Computed values

With PBEsol, we obtain for AuCa2Sr (P4mm, tetragonal) a volume of the conventional unit cell (Z = 1) of 133.5 Å³.